DFT results

| Crystal | Symmetry | Method | Result |
|---|---|---|---|
| trigonal Pd2RhAl3 | P-3m1 | PET-OMAD-S (machine-learned potential) | unit-cell volume 82.43 Å³; number of formula units Z 1; volume per atom 13.74 Å³ |
| tetragonal HfTiCu | P4/nmm | r²SCAN | conventional cell volume 100.7 Å³; number of formula units Z 2 |
| monoclinic Lu2MnTiO6 | P2_1/c | HSE06 | unit-cell volume (20 atoms) 228.0 Å³ |
| orthorhombic Na4P2Se6 | Cmce | r²SCAN+rVV10 | unit-cell volume (Z = 4) 1225 Å³; volume per atom 25.52 Å³ |
| B19 TiPd | - | r²SCAN | unit-cell volume (Z = 2) 61.91 Å³ |
| SrGaSn3 | I4mm | r²SCAN | volume of the conventional unit cell (Z = 2) 286.0 Å³ |
| trigonal HfNbSi | P3m1 | LDA | unit cell volume 54.16 Å³; number of atoms in the cell 3 |
| orthorhombic CaLa2H8 | Immm | r²SCAN | unit cell volume 255.0 Å³; number of atoms in the cell 22 |
| rhombohedral GeBiSe3 | R-3 | rVV10 | unit cell volume (hexagonal axes, 30 atoms) 857.6 Å³ |
| Hf2TaAlC2 | P63/mmc | r²SCAN | unit-cell volume (Z = 2) 174.4 Å³; volume per atom 14.53 Å³ |
| tetragonal CuTi4Al5 | P4/mmm | EAM (force field) | cell volume (Z = 1) 168.6 Å³ |
| trigonal Sc3Zn2Ga | P-3m1 | HSEsol+SOC | unit cell volume (Z = 1) 109.1 Å³; volume per atom 18.19 Å³ |